{"compound": "Ga₃Ir₂RuZr₃", "space_group": "P6̄2m, #189", "method": "r²SCAN", "resistivity times mean free path along worst axis [×10⁻¹⁶ Ω m²]": 34.9}
{"compound": "Mn₃Sc₂Si₅", "space_group": "Ibam, #72", "method": "r²SCAN", "resistivity times mean free path along worst axis [×10⁻¹⁶ Ω m²]": 110, "spin polarisation of current [%]": -19}
{"compound": "La2ScSn", "space_group": "P4/mmm", "method": "r²SCAN", "resistivity times mean free path along worst axis [×10⁻¹⁶ Ω m²]": 26.7}
{"compound": "Ca5GaBi6", "space_group": "C2/m", "method": "r2SCAN+rVV10", "resistivity times mean free path along worst axis [×10⁻¹⁶ Ω m²]": 100}
{"compound": "IrNi₅Ge₂", "space_group": "Pbam, #55", "method": "r²SCAN", "resistivity times mean free path along worst axis [×10⁻¹⁶ Ω m²]": 26.9, "spin polarisation of current [%]": -11}
{"compound": "Hf₄C₂BiAs", "space_group": "P6̄m2, #187", "method": "r²SCAN", "resistivity times mean free path along worst axis [×10⁻¹⁶ Ω m²]": 66.1}
{"compound": "Mn4Pd3Au8", "space_group": "P4/mmm", "method": "r²SCAN", "resistivity times mean free path along worst axis [×10⁻¹⁶ Ω m²]": 15.6, "spin polarisation of current [%]": 43}
{"compound": "Ge5SbTe7", "space_group": "Cm", "method": "r2SCAN+rVV10", "resistivity times mean free path along worst axis [×10⁻¹⁶ Ω m²]": 84.1}
{"compound": "Sn₃Pt₂Sr₃", "space_group": "Cmcm, #63", "method": "r²SCAN", "resistivity times mean free path along worst axis [×10⁻¹⁶ Ω m²]": 39.3}
{"compound": "Mg4Pd5Sn", "space_group": "P4/mmm", "method": "r²SCAN", "resistivity times mean free path along worst axis [×10⁻¹⁶ Ω m²]": 13.5}
{"compound": "InNi₂Sr₂", "space_group": "Immm, #71", "method": "r²SCAN", "resistivity times mean free path along worst axis [×10⁻¹⁶ Ω m²]": 44.2, "spin polarisation of current [%]": -2}
{"compound": "AlZrIr₂", "space_group": "P4/mmm, #123", "method": "r²SCAN", "resistivity times mean free path along worst axis [×10⁻¹⁶ Ω m²]": 11.7}
{"compound": "RhCoAs", "space_group": "Pnma, #62", "method": "r²SCAN", "resistivity times mean free path along worst axis [×10⁻¹⁶ Ω m²]": 25.1, "spin polarisation of current [%]": 33}
{"compound": "GaCuY₂", "space_group": "P2₁/m, #11", "method": "r²SCAN", "resistivity times mean free path along worst axis [×10⁻¹⁶ Ω m²]": 43.1, "spin polarisation of current [%]": 11}
{"compound": "Ti₂ScN", "space_group": "Cmmm, #65", "method": "r²SCAN", "resistivity times mean free path along worst axis [×10⁻¹⁶ Ω m²]": 13.6}
{"compound": "YGeTe4", "space_group": "Cmc21", "method": "r2SCAN+rVV10", "resistivity times mean free path along worst axis [×10⁻¹⁶ Ω m²]": 323}
{"compound": "Al₂ZnRh", "space_group": "I4̄m2, #119", "method": "r²SCAN", "resistivity times mean free path along worst axis [×10⁻¹⁶ Ω m²]": 16.9}
{"compound": "NbPd2", "space_group": "I4/mmm", "method": "r²SCAN", "resistivity times mean free path along worst axis [×10⁻¹⁶ Ω m²]": 14.1}
{"compound": "AlZnZr₂", "space_group": "P4/mmm, #123", "method": "r²SCAN", "resistivity times mean free path along worst axis [×10⁻¹⁶ Ω m²]": 21.6}
{"compound": "AlNi₈Gd₃", "space_group": "P6₃/mmc, #194", "method": "r²SCAN", "resistivity times mean free path along worst axis [×10⁻¹⁶ Ω m²]": 26.9, "spin polarisation of current [%]": -28}
{"compound": "Pd₂RhSc₃", "space_group": "P4/mmm, #123", "method": "r²SCAN", "resistivity times mean free path along worst axis [×10⁻¹⁶ Ω m²]": 10.7}
{"compound": "Rh₂Mg₉La", "space_group": "I4₁/amd, #141", "method": "r²SCAN", "resistivity times mean free path along worst axis [×10⁻¹⁶ Ω m²]": 25.4}
{"compound": "Pd6PtBi", "space_group": "P4/mmm", "method": "r²SCAN", "resistivity times mean free path along worst axis [×10⁻¹⁶ Ω m²]": 12.4}
{"compound": "Sn₂Nb₃HfC₂", "space_group": "P3m1, #156", "method": "r²SCAN", "resistivity times mean free path along worst axis [×10⁻¹⁶ Ω m²]": 31.3}